Calculations on orthorhombic Ba2BiAs2 (Immm) with r2SCAN+rVV10 yield an As 4s orbital occupancy per atom of 1.8, an As 4s-band center vs. E_F (occupied states) of -10.31 eV, an As 4p orbital occupancy per atom of 4.1 and an As 4p-band center vs. E_F (occupied states) of -2.42 eV. Calculations on trigonal ScRu3Sn2 (P-3m1) with r2SCAN yield a Sn 5p orbital occupancy per atom of 2.6 and a Sn 5p-band center vs. E_F (occupied states) of -3.78 eV.